Simulation summary

[DFT (r2SCAN)] La3RuCu (space group C2/m): real permittivity ε′ at 633 nm = -1.1, dielectric loss factor ε″ at 633 nm wavelength = 24
[DFT (r2SCAN)] Hf3Zr (space group P63/mmc): real permittivity ε′ at 633 nm = 3.6, dielectric loss factor ε″ at 633 nm wavelength = 27
[DFT (r2SCAN)] LaNiZn2Ga (space group Imm2): real permittivity ε′ at 633 nm = -5.5, dielectric loss factor ε″ at 633 nm wavelength = 15
[DFT (r2SCAN)] CaMg2Cu9 (space group P6_3/mmc): real permittivity ε′ at 633 nm = -14, dielectric loss factor ε″ at 633 nm wavelength = 8.7
[DFT (r2SCAN)] Ca2LaZn4Si4 (space group Immm): real permittivity ε′ at 633 nm = 8.9, dielectric loss factor ε″ at 633 nm wavelength = 15
[DFT (r2SCAN)] ScRuSn4 (space group I4/mcm): real permittivity ε′ at 633 nm = 6.4, dielectric loss factor ε″ at 633 nm wavelength = 24
[DFT (r2SCAN)] ZrPdAu4 (space group C2/m): real permittivity ε′ at 633 nm = 2.8, dielectric loss factor ε″ at 633 nm wavelength = 20
[DFT (r2SCAN)] La3RhSn3Ge2 (space group P-62m): real permittivity ε′ at 633 nm = 4.2, dielectric loss factor ε″ at 633 nm wavelength = 18
[DFT (r2SCAN)] Au4Zn2In (space group R-3m): real permittivity ε′ at 633 nm = -25, dielectric loss factor ε″ at 633 nm wavelength = 12
[DFT (r2SCAN)] TiNb4Rh5 (space group P4/mmm): real permittivity ε′ at 633 nm = -1.1, dielectric loss factor ε″ at 633 nm wavelength = 35
[DFT (r2SCAN)] MgRh2Zn2Ga2 (space group R-3m): real permittivity ε′ at 633 nm = 1.4, dielectric loss factor ε″ at 633 nm wavelength = 13
[DFT (r2SCAN)] Zr6AlP2 (space group P-62m): real permittivity ε′ at 633 nm = -6.8, dielectric loss factor ε″ at 633 nm wavelength = 27
[DFT (r2SCAN)] La3Pd2Sn3 (space group Cmcm): real permittivity ε′ at 633 nm = 3.9, dielectric loss factor ε″ at 633 nm wavelength = 18
[DFT (r2SCAN)] BaLa5 (space group P4/mmm): real permittivity ε′ at 633 nm = -11, dielectric loss factor ε″ at 633 nm wavelength = 18
[r2SCAN+rVV10] La4P2Cl3 (space group P-3m1): real permittivity ε′ at 633 nm = 0.62, dielectric loss factor ε″ at 633 nm wavelength = 1.2
[DFT (r2SCAN)] Cu2Ag8In (space group C2/m): real permittivity ε′ at 633 nm = -16, dielectric loss factor ε″ at 633 nm wavelength = 2.7
[DFT (r2SCAN)] MnCu4Ga (space group Cmmm): real permittivity ε′ at 633 nm = -8.1, dielectric loss factor ε″ at 633 nm wavelength = 14
[DFT (r2SCAN)] Pd2Pt3Cu2 (space group C2/m): real permittivity ε′ at 633 nm = -17, dielectric loss factor ε″ at 633 nm wavelength = 20
[DFT (r2SCAN)] BaPd2Ge (space group Cmcm): real permittivity ε′ at 633 nm = 1.9, dielectric loss factor ε″ at 633 nm wavelength = 11
[r2SCAN+rVV10] Tl3InSn3S8 (space group R-3m): real permittivity ε′ at 633 nm = 9.9, dielectric loss factor ε″ at 633 nm wavelength = 5.0
[r2SCAN+rVV10] Ba4O3 (space group R-3m): real permittivity ε′ at 633 nm = 1.8, dielectric loss factor ε″ at 633 nm wavelength = 1.4
[r2SCAN+rVV10] Ag2GaGeSe4 (space group I-4): real permittivity ε′ at 633 nm = 8.3, dielectric loss factor ε″ at 633 nm wavelength = 2.7
[DFT (r2SCAN)] NaIr3B2 (space group P6/mmm): real permittivity ε′ at 633 nm = -0.96, dielectric loss factor ε″ at 633 nm wavelength = 6.2
[DFT (r2SCAN)] La2CuGa (space group Pmmn): real permittivity ε′ at 633 nm = -7.9, dielectric loss factor ε″ at 633 nm wavelength = 24